When Zr6GaP2 (P-62m, no. 189) is calculated with DFT-r2SCAN, the cell volume V (Z = 1) is 174.3 Å³.
When TaGe (F-43m, no. 216) is calculated with DFT-r2SCAN, the cell volume V is 197.3 Å³, the number of formula units Z is 4 and the volume per atom is 24.66 Å³.
We ran optB88-vdW on Re2WMoTe8 (Pm, no. 6) and found that its cell volume V is 326.7 Å³ and its number of formula units Z is 1.
We ran DFT-r2SCAN on ScV2 (I4/mmm) and found that its cell volume V (Z = 2) is 100.8 Å³ and its volume per atom is 16.80 Å³.
We ran DFT-r2SCAN on MgMnAu4Zn2 (P4/mmm, no. 123) and found that its cell volume V is 130.0 Å³, its number of atoms in the cell is 8 and its volume per atom is 16.25 Å³.
When Zn2AsBr (R3m, no. 160) is calculated with DFT (LDA), the cell volume V (hexagonal axes, 12 atoms) is 282.0 Å³ and the volume per atom is 23.50 Å³.
When LaRh4Bi (F-43m, no. 216) is calculated with DFT-r2SCAN, the cell volume V is 440.2 Å³ and the number of formula units Z is 4.
When Yb5Cu2Cd (I4/mcm, no. 140) is calculated with DFT-r2SCAN, the cell volume V (Z = 4) is 827.2 Å³.
When Ni5Ga2C (Cmm2, no. 35) is calculated with DFT-r2SCAN, the cell volume V is 1389 Å³ and the number of atoms in the cell is 128.
When stannite Ag2CdGeSe4 is calculated with r2SCAN+rVV10, the cell volume V (16 atoms) is 416.6 Å³.
We ran DFT (LDA) on Pb2NCl (P-4m2, no. 115) and found that its cell volume V (Z = 1) is 99.39 Å³.
We ran PET-OMAD-S (machine-learned potential) on rock-salt SrS and found that its cell volume V (8 atoms) is 212.7 Å³.